First-principles data

Formula; Symmetry; Case; lab value; Functional; Remark; Result
Gd2Co2Hg; Cmmm; -; -; r²SCAN; -; states at Fermi level with spin-orbit coupling 0.67 per eV per atom
WCo7; P-6m2; at 600 K; -; r²SCAN; -; "cubic forces at classical thermal displacements percent of harmonic 22; four phonon percent of heat carrying phonons scattering 15; tunnelling percent of conductivity 9"
Zr6AlP2; P-62m; -; -; r²SCAN; -; volume 19.6 Å³ per atom
UI2Cl; Cmcm; -; -; r2SCAN+rVV10; -; "quadrupole coupling size (Cl) 9.87 MHz; highest NQR line (Cl) 4.99 MHz"
SrRh2Zn2; I4/mmm; -; -; r²SCAN; -; volume 18.9 Å³ per atom
Zn3In2Te6; R3; free carriers (electrons); -; r2SCAN + SOC; -; "Seebeck coefficient at 600 K (doping 1e+18 per cm³) -389 μV/K; Seebeck coefficient at 600 K (doping 1e+19 per cm³) -220 μV/K; Seebeck coefficient at 600 K (doping 1e+20 per cm³) -161 μV/K; Seebeck coefficient at 600 K (doping 1e+21 per cm³) -88 μV/K"
cubic antiperovskite Ba3SnO; -; O 1s XPS peak; -; HSE; The crystal has few states at the Fermi level, so the lifted electron may raise that level in the supercell, and the energy with it. In r2SCAN such crystals' lines lay up to 0.8 eV above those with the electron taken out; binding energy from the Fermi level 528.84 eV
RbAu2In2; C2/m; -; -; r²SCAN; -; "colour CIELAB (L*) 79; colour CIELAB (a*) 3; colour CIELAB (b*) 2; colour CIELAB (C*) 4"
BaHg4F12; Im-3m; -; -; r²SCAN; -; "field gradient Vzz (Ba) 0.00 ×10²¹ V/m²; field gradient Vzz (F) 18.3 ×10²¹ V/m²; field gradient's asymmetry (F) 0.16"
TaSbO4; Pnna; -; -; a calculation of effective masses (r2SCAN on HSE06's structure, without spin-orbit coupling); -; holes' distance to the next band at their edge 0.24 eV
Gd3CuSiS7; P63; -; -; r²SCAN; -; "electrons per atom (filled shells, Gd 5d) 1.8; electrons per atom (filled shells, Gd 4f) 7.1; band centre from the valence band top (filled shells, Gd 4f) -4.78 eV; electrons per atom (filled shells, Cu 3d) 9.7; band centre from the valence band top (filled shells, Cu 3d) -1.76 eV; electrons per atom (filled shells, Si 3p) 2.2"
Ba4BiTeSBr; I-4m2; -; -; r²SCAN; -; "density 5.070 g/cm³; mean distance to the nearest neighbour 3.337 Å; lattice constant a 6.893 Å; lattice constant c 13.76 Å; mean distance from the Ba site to its 6 nearest neighbours 3.447 Å"
SrRh6Sn3Sb; P-6m2; -; -; r²SCAN; -; "field gradient Vzz (Sb) 1.92 ×10²¹ V/m²; field gradient's asymmetry (Sb) 0.00; quadrupole coupling size (Sb) 25.2 MHz; highest NQR line (Sb) 7.56 MHz"
C4H16Br3CeO4; P-1; -; -; r2SCAN+rVV10; -; site moments (Ce) 0.96 μB
LiHCO3; P-1; -; -; r2SCAN+rVV10; -; calculated band gap 6.02 eV
TiBr2; P-3m1; -; a = 3.629, c = 6.492 Å (CdI2 type); optB86b-vdW; -; "lattice constant a 3.603 Å; lattice constant c 6.494 Å"